DFT results

triclinic Co(SO4)2 (P1) | r2SCAN+U | energy above hull 139 meV/atom | density 2.81 g/cm³
orthorhombic Cu2Sc2O5 (Pna21) | r2SCAN | electron mass (along b) 4.2 m_e | electron mass (along a) 10 m_e
orthorhombic HfMnCoPt (Pmmm), +0.5% biaxial strain in the (001) plane | PBEsol+DMFT | calculated band gap 0.00 eV
orthorhombic HfSnO4 (Cmmm) | r2SCAN | density 8.09 g/cm³ | energy above competing phases 26 meV/atom | cohesive energy 6.31 eV/atom
rhombohedral BaSr2Au9 (R-3m) | r2SCAN | absorption of a small sphere in water (400 to 700 nm) 32 μm²/μm³ | absorption of a small sphere in water (700 to 1350 nm) 4.4 μm²/μm³
Ba2Ca3Pd4 (P21/c) | r2SCAN | states at the Fermi level 0.40 per eV per atom
hexagonal Ba3Sr3Sb2P4 (P-62m) | HSE06 | calculated least direct gap 1.36 eV | calculated band gap with spin-orbit coupling 0.83 eV | calculated least direct gap with spin-orbit coupling 1.34 eV
monoclinic AgSn2Sb3 (Cc), (100) face | r2SCAN+rVV10 | surface energy 0.57 J/m2
Ba2W3O10 (C2/m) | r2SCAN+U | energy above hull 41 meV/atom | density 8.01 g/cm³
monoclinic LiH2PO2 (C2/m), free holes | r2SCAN with spin–orbit coupling (remark: The holes are so heavy that they may hop rather than move in bands, which the calculation assumes) | highest power factor over relaxation time (300 K) 10 ×10¹⁰ W/(m K² s) | highest power factor over relaxation time (600 K) 14 ×10¹⁰ W/(m K² s) | highest power factor over relaxation time (900 K) 15 ×10¹⁰ W/(m K² s)
WOBr4 (I4), F on O's site, in equilibrium with the phases into which the crystal would decompose | r2SCAN+rVV10 with HSE06 band edges (remark: further charges may be stable) | formation energy with Fermi level at valence band top (charge +1) -1.73 eV
hexagonal Y3CrAl3Ge2 (P-62m) | r2SCAN (remark: metallic, and in good metals electrons carry most of the heat) | bulk over shear modulus 1.27 | longitudinal sound speed 5.95 km/s | transverse sound speed 3.69 km/s | mean sound speed 4.07 km/s | Debye temperature 446 K | minimum lattice thermal conductivity 1.0 W/(m K)
monoclinic CrGe2F6 (C2/c) | r2SCAN+U+rVV10 | electrons per atom (filled shells, F 2p) 5.6 | band centre from the valence band top (filled shells, F 2p) -6.07 eV
ZnGeO3 (0001) grown on CaCO3 (0001) | r2SCAN+rVV10 | work of separation 1.10 J/m² | shortest distance across 2.00 Å | interface dipole 1.15 eV
orthorhombic Zr4CoC2 (Cmcm) | r2SCAN | log moment slope with log volume 6.99 | hydrostatic bulk modulus 160 GPa
Ba2FeScO5 (P21/m) | r2SCAN+U | rms displacement along one axis at 0 K (Ba) 0.037 Å | rms displacement along one axis at 0 K (Fe) 0.038 Å | rms displacement along one axis at 0 K (Sc) 0.041 Å | rms displacement along one axis at 0 K (O) 0.063 Å